Computed values

orthorhombic SrAg2PbSe4 (strontium silver lead selenide) (#23) / r²SCAN+rVV10 / volume of the conventional unit cell: 428.0 Å³ / number of formula units Z: 2
monoclinic C6H4CuN2O10 (#15) / r²SCAN+rVV10 / volume of the conventional unit cell (Z = 4): 881.4 Å³